Simulation summary

Calculations on tetragonal TiAgGe$_2$ (P4/nmm, #129) with HSE yield a lowest optical phonon at the zone centre (negative if imaginary) of 48.25 cm⁻¹.
With r2SCAN+D3(BJ), we obtain for trigonal HfV$_2$S$_6$ (P$\bar{3}$1m, #162) a lowest optical phonon at the zone centre (negative if imaginary) of -116.5 cm⁻¹.
Calculations on hexagonal Ti$_2$Sn (P6$_3$/mmc, #194) (at 12 GPa) with GGA-PBEsol yield a lowest optical phonon at the zone centre (negative if imaginary) of 65.07 cm⁻¹.
With N12, we obtain for tetragonal AuInSb$_2$ (P4/mmm, #123) a lowest optical phonon at the zone centre (negative if imaginary) of 58.10 cm⁻¹.
With r²SCAN, we obtain for YAu2Si2 (I4/mmm) a lowest optical phonon at the zone centre (negative if imaginary) of 45.57 cm⁻¹.
Calculations on Mo3Ni (Pm-3n) with r²SCAN yield a lowest optical phonon at the zone centre (negative if imaginary) of 110.3 cm⁻¹.
With r²SCAN, we obtain for velikite (Cu$_2$HgSnS$_4$) (+0.75% biaxial strain in the (001) plane) a lowest optical phonon at the zone centre (negative if imaginary) of 44.49 cm⁻¹.
With r2SCAN+D3(BJ)-ATM, we obtain for Ca3AsF3 (P21/m) a lowest optical phonon at the zone centre (negative if imaginary) of -102.8 cm⁻¹.
Calculations on orthorhombic Ca$_4$N$_2$Se (Cmcm, #63) with PET-OMat-S (machine-learned potential) yield a lowest optical phonon at the zone centre (negative if imaginary) of 67.76 cm⁻¹, a mean lattice thermal conductivity at 300 K of 2.357 W/(m K) and a mean lattice thermal conductivity at 300 K with a single isotope of each element of 2.377 W/(m K).
With r²SCAN, we obtain for orthorhombic Au$_3$VS$_2$Te$_2$ (Cmm2, #35) a lowest optical phonon at the zone centre (negative if imaginary) of 29.72 cm⁻¹, a mean lattice thermal conductivity at 300 K of 1.036 W/(m K) and a mean lattice thermal conductivity at 300 K with a single isotope of each element of 1.038 W/(m K).
Calculations on ilmenite-type MnNiO$_3$ (-3% biaxial strain in the (0001) plane, other dimensions held) with PET-OMat-S (machine-learned potential) yield a lowest optical phonon at the zone centre (negative if imaginary) of 200.7 cm⁻¹.
With DFT-LDA, we obtain for cubic IrAg$_7$ (Fm$\bar{3}$m, #225) (+3% biaxial strain in the (001) plane) a lowest optical phonon at the zone centre (negative if imaginary) of 60.82 cm⁻¹.
Calculations on hcp Ar (P6$_3$/mmc, #194) (at 8 GPa) with r2SCAN+D3(BJ) yield a lowest optical phonon at the zone centre (negative if imaginary) of 89.94 cm⁻¹.
Calculations on orthorhombic Sr$_2$ZnBiAs (Cmc2$_1$, #36) with PET-OMat-S+D3(BJ) (machine-learned potential) yield a lowest optical phonon at the zone centre (negative if imaginary) of 37.92 cm⁻¹, a mean lattice thermal conductivity at 300 K of 1.146 W/(m K) and a mean lattice thermal conductivity at 300 K with a single isotope of each element of 1.150 W/(m K).
Calculations on orthorhombic Cs$_3$VO$_2$S$_2$ (Imm2, #44) with GGA-PBEsol yield a lowest optical phonon at the zone centre (negative if imaginary) of 32.14 cm⁻¹, a mean electronic relative permittivity of 3.333 and a long-wavelength refractive index (mean over directions) of 1.825.
Calculations on monoclinic GeSi$_3$ (P2/m, #10) (-1.5% biaxial strain in the (010) plane) with HSE yield a lowest optical phonon at the zone centre (negative if imaginary) of 80.14 cm⁻¹.
Calculations on Zn4SeTe3 (R-3m) (on the lattice of Sn4SeTe3) with r²SCAN yield a lowest optical phonon at the zone centre (negative if imaginary) of -85.50 cm⁻¹.
Calculations on monoclinic In$_2$BiSbSe$_4$ (P2/m, #10) (+0.8% biaxial strain in the (001) plane) with r²SCAN yield a lowest optical phonon at the zone centre (negative if imaginary) of -53.80 cm⁻¹.
With MACE-MPA-0 (machine-learned potential), we obtain for orthorhombic Co$_2$Ag$_3$Ru$_3$ (Amm2, #38) (remark: doubtful: it relaxed to a cell whose proportions differ from the given one's by over 8%) a lowest optical phonon at the zone centre (negative if imaginary) of 56.02 cm⁻¹.
With PET-OMat-S (machine-learned potential), we obtain for monoclinic MgSbTe$_2$Br (C2/m, #12) (on the lattice of MgSbSe2Br) a lowest optical phonon at the zone centre (negative if imaginary) of 30.20 cm⁻¹.
Calculations on rhombohedral TaNb$_2$B$_6$ (R$\bar{3}$m, #166) with PET-OMAD-S (machine-learned potential) yield a lowest optical phonon at the zone centre (negative if imaginary) of 154.7 cm⁻¹.
With rVV10, we obtain for hexagonal LuHAt$_2$ (P6$_3$/mmc, #194) a lowest optical phonon at the zone centre (negative if imaginary) of 11.92 cm⁻¹.
Calculations on SrPbC4N4S4 (C2) (on the lattice of BaPbC4N4S4) with r²SCAN yield a lowest optical phonon at the zone centre (negative if imaginary) of 23.05 cm⁻¹.
With SevenNet-l3i5 (machine-learned potential), we obtain for trigonal Sn$_7$C$_7$Si$_2$ (P3m1, #156) (remark: doubtful: it relaxed to a cell whose proportions differ from the given one's by over 8%) a lowest optical phonon at the zone centre (negative if imaginary) of -572.3 cm⁻¹.